{"formula": "tetragonal PbBi₇O₈Cl₈", "sg": "P4mm", "case": "without spin polarization", "xc": "HSE06+D3", "computed electronic band gap [eV]": 1.29}